crystal; symmetry; theory; remark; total magnetization [μB per formula unit]
PbBi2FeO6; R3, No. 146; PBEsol; another spin order may be lower; 2.0
kotoite-type Co3B2O6; -; r²SCAN+U+rVV10; -; 0.00
Ta5As4; I4/m; r²SCAN+rVV10; -; 0.00
GdNaS2; R-3m; LDA; other calculations of this phase find no net moment; 7.0
Cs2CuMoF6; Fm-3m; r²SCAN+U; -; 0.00
Nb2I7Br; Cm; r²SCAN+D4; -; 0.00
orthorhombic TiY2O5; -; r2SCAN; -; 0.00
ScSiTe3; P-31m; r²SCAN+rVV10; -; 0.00
double perovskite MoFeSr2O6; I4/mmm, No. 139; r²SCAN+U; the magnetic order is undecided; 4.0
ZnNiAsBr; P3m1, No. 156; r²SCAN+rVV10; -; 0.00
Ga6Ra5O14; Cmc21, No. 36; HSE06; -; 0.00
Pt4NiCo; P3m1, No. 156; r2SCAN; the magnetic order is undecided; 0.00
Be5CdSe6; Cm, No. 8; HSE06; -; 0.00
YF3; P-3c1, No. 165; r2SCAN; -; 0.00
RuLi2K3F9; P-3m1, No. 164; r2SCAN; -; 2.00
RuU2N2; I4/mmm, No. 139; r2SCAN; -; 3.72
MnPtNi2; I-4m2; OFR2; not the ground state; 5.09
In3Hf4; P6/mmm, No. 191; r2SCAN; -; 0.00
La2Ir9Pb2B4; P6/mmm; r2SCAN; -; 0.00
Nb2TeS3; Pm, No. 6; r²SCAN+rVV10; -; 0.00
fluorite-type Sn2Pt; -; r2SCAN; -; 0.00
RhLa2N3; Immm, No. 71; PBE; -; 0.00
PtHf2N; Cmcm, No. 63; r2SCAN; -; 0.00
In2Ce; Cmmm, No. 65; PBEsol; -; 0.00
β-MoMgO4; C2/m, No. 12; r²SCAN+U; -; 0.00
(H2S)(Br2); Imm2; r²SCAN+rVV10; -; 0.00
Nb3Rb2F9; C2/m, No. 12; r2SCAN; -; 0.00
GaBa2LiP2H2; P-4m2, No. 115; r2SCAN; -; 0.00
Fe3CoY3O10; C2/m, No. 12; r2SCAN; -; 0.00
Mn2Rb2O3; I213, No. 199; r2SCAN; -; 0.00
UTeO6; R-3, No. 148; r2SCAN; -; 0.00
FeCo; Pm-3m, No. 221; WC; -; 4.42